Computed values

formula  symmetry  functional  result
tetragonal RbAgC<sub>2</sub>  No. 123  rSCAN  unit-cell volume (Z = 1) 106.7 Å³; volume per atom 26.68 Å³
C15 LuRh<sub>2</sub>  No. 227  DFT-r2SCAN  volume of the conventional unit cell 407.8 Å³; number of atoms in the cell 24
orthorhombic Sc<sub>3</sub>O<sub>4</sub>Br  No. 63  DFT-r2SCAN  cell volume 450.9 Å³; number of formula units Z 4
tetragonal MgAg<sub>2</sub>SiTe<sub>4</sub>  No. 121  N12  unit cell volume (16 atoms) 489.8 Å³
monoclinic HfSnO<sub>4</sub>  No. 13  DFT-PBEsol  volume of the conventional unit cell 144.9 Å³; number of atoms in the cell 12
Hg5SeTe4  Imm2  Stillinger-Weber (force field)  unit-cell volume 650.4 Å³; number of formula units Z 2
Ca5MgSe6  Cm  DFT-r2SCAN  unit-cell volume 806.9 Å³; number of formula units Z 2
tetragonal Hf<sub>2</sub>Ge  No. 140  BEEF-vdW  volume of the conventional unit cell (12 atoms) 233.0 Å³
Ba3La6Fe2Co  P-31m  DFT-PBEsol  unit cell volume (Z = 1) 403.9 Å³; volume per atom 33.66 Å³
simple cubic bismuth  -  PET-MAD-S 1.6 (machine-learned potential)  unit cell volume (1 atom) 34.46 Å³; volume per atom 34.46 Å³
orthorhombic In<sub>6</sub>Ga<sub>4</sub>As<sub>3</sub>P<sub>3</sub>Sb<sub>4</sub>  No. 21  PET-OMat-S (machine-learned potential)  unit cell volume 1152 Å³; number of formula units Z 2
cubic RuNiCoGa  No. 216  DFT (LDA)  unit-cell volume (16 atoms) 185.3 Å³